We ran r2SCAN+rVV10 on Sn3O2(TeO3) [Cmc21] and found that its volume of the unit cell is 676.4 Å³, its number of formula units Z is 4 and its volume per atom is 18.79 Å³.